Calculated properties

According to r²SCAN, NaMgTl (P4/nmm) has a cell volume of 162.9 Å³, a number of formula units Z of 2 and a volume per atom of 27.15 Å³.
According to r²SCAN, Mg2Cd2STe3 (Pmm2) has a cell volume of 252.1 Å³ and a number of formula units Z of 1.